DFT results

DFT (PBEsol) predicts that C6Mo3Si2Ti (P3m1) (uniaxially strained by +0.75% along [0001]) (remark: without LO-TO splitting) has a highest-frequency Γ mode without LO–TO splitting of 748 cm⁻¹.

derived from AMSET without the carriers' screening of phonons (r2SCAN's bands fitted to HSE06's, with spin-orbit coupling), and from the phonons' Boltzmann equation (r2SCAN) gives Co3Ge3RhSn3Te6 (R-3) a peak dimensionless figure of merit for electron carriers at room temperature with the calculated phonon thermal conductivity κph of 0.23.